Simulation summary

| Formula | Space group | Method | Vibrational entropy (50 K) [J/(mol K)] | Vibrational entropy (100 K) [J/(mol K)] | Vibrational entropy (200 K) [J/(mol K)] | Vibrational entropy (298 K) [J/(mol K)] | Vibrational entropy (600 K) [J/(mol K)] | Vibrational entropy (1000 K) [J/(mol K)] | lab value |
|---|---|---|---|---|---|---|---|---|---|
| wurtzite-stannite MgCu<sub>2</sub>SiS<sub>4</sub> | - | DFT-r2SCAN | 21.6 | 67.2 | 152.8 | 217.6 | 347.2 | 446.4 | - |
| Cs4Mg3H10 | Cmce | DFT-r2SCAN | 68 | 146 | 258 | 348 | 563 | 755 | - |
| Ca6ZrSe8 | Fm-3m | r²SCAN+rVV10 | 50 | 176 | 384 | 522 | 777 | 966 | - |
| Ag2AlTe3 | Cc | r²SCAN+rVV10 | 59.4 | 123.6 | 210.6 | 266.4 | 368.4 | 444.6 | - |
| Na<sub>2</sub>S<sub>2</sub>O<sub>3</sub> | #14 | DFT-r2SCAN | 16.1 | 53.9 | 119.0 | 167.3 | 269.5 | 352.8 | standard entropy = 155 J/(mol K) (298 K) |
| GePO3F | P21/c | r²SCAN+rVV10 | 14.4 | 39.0 | 84.6 | 121.8 | 204.0 | 274.2 | - |
| SrPtSb | P-6m2 | r²SCAN+rVV10 | 24.9 | 60.3 | 106.2 | 135.0 | 186.6 | 224.7 | - |
| FeSb2O6 | P42/mnm | r²SCAN+U | 5.4 | 29.7 | 93.6 | 152.1 | 283.5 | 392.4 | - |